Crystal	Symmetry	System	Functional	Remark	Result
O12 P3 Ta1 Ti1	R3c	-	r2SCAN	-	rms displacement of Ti along c at 298 K 0.071 Å; root-mean-square displacement of titanium perpendicular to the c axis at 298 K 0.068 Å; rms displacement of Ta along c at 298 K 0.066 Å; root-mean-square displacement of tantalum perpendicular to the c axis at 298 K 0.062 Å; rms displacement of P along c at 298 K 0.078 Å; root-mean-square displacement of phosphorus perpendicular to the c axis at 298 K 0.071 Å
F3 O1 V1	Cm	-	r2SCAN+rVV10	-	electron band mass 47.00 m0
Ag2 O11 Ta4	R-3c	point defect Ta_{i}	HSE06	further charges may be stable	(5+/4+) level relative to the valence band maximum 2.75 eV; (5+/4+) level's depth below the conduction band minimum 1.38 eV; (4+/3+) level relative to the valence band maximum 2.97 eV; (4+/3+) level's depth below the conduction band minimum 1.16 eV; (3+/2+) level relative to the valence band maximum 3.57 eV; (3+/2+) level's depth below the conduction band minimum 0.56 eV
Ca1 Ni5 Sc4	P4/mmm	-	r2SCAN	-	reflectance at 450 nm 38 %; reflectance at 550 nm 36 %; reflectance at 633 nm 47 %; reflectance at 650 nm 50 %
largely disordered La3Lu/amorphous zirconia	-	-	r2SCAN with HSE06 band edges	a learned potential made the glass; doubtful	E_F − E_v at the interface 4.338 eV
Mg7Rh	R-3m	-	r2SCAN	-	V_zz at the Rh nucleus 1.23 ×10²¹ V/m²; asymmetry parameter of the electric field gradient at Rh 0.00
RaLaCuO2(BO3)	P4bm	-	HSE06	-	calculated minimum direct band gap 3.34 eV; calculated band gap with SOC 2.67 eV
Co2 Cu2 Ni1 Pt1	P4/mmm	+0.5% equibiaxial strain in (001)	EAM (force field)	without LO-TO splitting	highest-frequency Γ mode without LO–TO splitting 285 cm^-1